Calculated properties

Compound & Space group & Functional & Remark & AgZnInSe3–AgZnAlSe3 mixing energy (Cm endmembers as reference) [meV per atom] \\
\hline
Ag2Zn2AlInSe6 & P1 & DFT-LDA & doubtful: it includes the strain energy of another functional's geometry & 1.924 \\